Computed values

crystal, space group, method, result
strontium dioxide, I4/mmm, PBEsol, unit cell volume (6 atoms) 82.33 Å³
cubic perovskite caesium magnesium fluoride, -, LDA, unit cell volume 68.79 Å³; number of formula units Z 1
Ga4BAs5, I-4m2, r2SCAN, unit cell volume (Z = 2) 415.9 Å³
Cd2GaBiO6, R3, r2SCAN, "unit cell volume (hexagonal axes, Z = 3) 365.8 Å³; volume per atom 12.19 Å³"
GaIn2BP4, I-42m, r2SCAN, unit cell volume 323.7 Å³; number of formula units Z 2
GeSn2S2Se4, P3m1, rVV10, unit cell volume (Z = 1) 223.1 Å³; volume per atom 24.79 Å³
cesium manganese nitride (CsMnN2), Cmce, r2SCAN, unit cell volume 606.7 Å³; number of atoms in the cell 32
lead nickel vanadate, I4_1cd, r2SCANh, unit cell volume (104 atoms) 1245 Å³; volume per atom 11.97 Å³
W2Ta3CN4, P3m1, r2SCAN+SOC, unit cell volume (10 atoms) 106.0 Å³
zinc gold fluoride (ZnAuF7), Imma, r2SCAN+rVV10, unit cell volume 510.8 Å³; number of formula units Z 4; volume per atom 14.19 Å³
BeCu3S4, P-43m, PBEsol, unit cell volume (Z = 1) 128.9 Å³; volume per atom 16.11 Å³
CsGeSb, P3m1, PBEsol, unit cell volume 103.7 Å³; number of atoms in the cell 3; volume per atom 34.58 Å³
Ta-Rh compound TaRh4, I4/mmm, PET-OMat-S (machine-learned potential), unit cell volume 148.4 Å³; number of atoms in the cell 10
Ga2Sb3N4As, Imm2, PBEsol, unit cell volume (Z = 2) 335.6 Å³
Rh-Cu-Al compound Rh4CuAl5, P-6m2, MS-PBEl, unit cell volume (Z = 1) 139.7 Å³
InGaAsBi, Pmm2, PBE+D3(BJ), unit cell volume 120.6 Å³; number of atoms in the cell 4